First-principles data

Crystal; Symmetry; Theory; Result
YNiRu₂Ga₄; #166; r2SCAN; "states at the Fermi level per eV per atom of its element (Y 4d) 0.80; states at the Fermi level per eV per atom of its element (Ni 3d) 0.47; states at the Fermi level per eV per atom of its element (Ru 4d) 0.89; states at the Fermi level per eV per atom of its element (Ga 4s) 0.037; states at the Fermi level per eV per atom of its element (Ga 4p) 0.25"
Y8Ru; P-62m; r2SCAN; "states at the Fermi level per eV per atom of its element (Y 4d) 0.80; states at the Fermi level per eV per atom of its element (Ru 4d) 0.35"